Calculated properties

Within DFT (r2SCAN), ReC (space group P$\bar{6}$m2, #187) is found to have a magnetic moment of 0.00 μB per formula unit.
Sc$_{3}$NiIn$_{2}$ (space group P4/mmm, #123) was studied in MS0, where its magnetic moment equals 0.18 μB per formula unit.
Within r2SCAN+rVV10, TlGaO2 (space group I-42d) is found to have a magnetic moment of 0.00 μB per formula unit.
KNiW$_{2}$O$_{8}$ (space group P$\bar{3}$m1, #164) was studied in PBE+U, where its magnetic moment equals 0.00 μB per formula unit.
ScIn$_{3}$N$_{4}$ (space group Cm, #8) was studied in DFT (r2SCAN), where its magnetic moment equals 0.00 μB per formula unit.
Within r2SCAN+rVV10, Ta$_{2}$Si$_{3}$Te (space group P4/nmm, #129) is found to have a magnetic moment of 0.00 μB per formula unit.
Within DFT (r2SCAN), Li$_{4}$MgN$_{2}$ (space group C2/m, #12) is found to have a magnetic moment of 0.00 μB per formula unit.
Within DFT (r2SCAN), YFe2In (space group Pmma) is found to have a magnetic moment of 4.51 μB per formula unit.
Within r2SCAN+rVV10, C$_{5}$H$_{9}$Cl$_{2}$O$_{3}$V (space group C2/c, #15) is found to have a magnetic moment of 0.00 μB per formula unit.
Within PBE+U, Sr$_{2}$GdMoO$_{6}$ (space group P2$_{1}$/c, #14) (remark: other calculations of this phase find no net moment) is found to have a magnetic moment of 8.0 μB per formula unit.
Within DFT (r2SCAN), Ti$_{2}$Ga (space group I4/mcm, #140) is found to have a magnetic moment of 0.00 μB per formula unit.
VMoO$_{3}$ (space group R3c, #161) was studied in r2SCAN+U, where its magnetic moment equals 0.00 μB per formula unit.
Within r2SCAN+rVV10, KMgSb (space group P4/nmm, #129) is found to have a magnetic moment of 0.00 μB per formula unit.
Within DFT-PBE, Ba$_{2}$CrNiO$_{6}$ (space group P4/mmm, #123) (remark: another spin order may be lower) is found to have a magnetic moment of 1.40 μB per formula unit.
Within DFT (r2SCAN), Ru$_{3}$Al$_{2}$Ge (space group Cmmm, #65) is found to have a magnetic moment of 0.00 μB per formula unit.
KTlI2 (space group I4/mmm) was studied in DFT (r2SCAN), where its magnetic moment equals 0.00 μB per formula unit.